Calculated properties

compound	space group	method	donor level depth E$_C$ − E$_D$ (hydrogenic model) [meV]	effective donor Bohr radius a$_D$ [angstrom]	static relative permittivity ε$_r$ screening a point charge
BaZnO$_2$	P3$_1$21	DFT (r2SCAN)	40.82	13.0	13.6
Cd$_3$PCl$_3$	P$\bar{3}$m1	r2SCAN+rVV10	42.37	16.1	10.9